Task: estimate the r2SCAN+rVV10 result for orthorhombic C₉H₇NS (P2₁2₁2₁).
Answer: energy above hull 215 meV/atom, cohesive energy 5.16 eV/atom and density 1.43 g/cm³

Q: What does r2SCAN+rVV10 give for monoclinic RbK(NH₂)₂ (Pm)?
A: The energy above hull is 6 meV/atom, the cohesive energy is 3.02 eV/atom and the density is 2.37 g/cm³.

Task: estimate the r²SCAN result for KBH4 (P42/nmc).
Answer: energy above hull 0.0 meV/atom, cohesive energy 3.19 eV/atom and density 1.25 g/cm³
Measurements on KBH4 (Fm-3m) find a density of 1.178 g/cm³.

Q: What does r2SCAN+rVV10 give for monoclinic Sr₃Ce₂ThP₆ (C2/m)?
A: The energy above hull is 1 meV/atom, the cohesive energy is 5.06 eV/atom, the density is 4.96 g/cm³ and the formation energy with spin-orbit coupling is -1.547 eV/atom.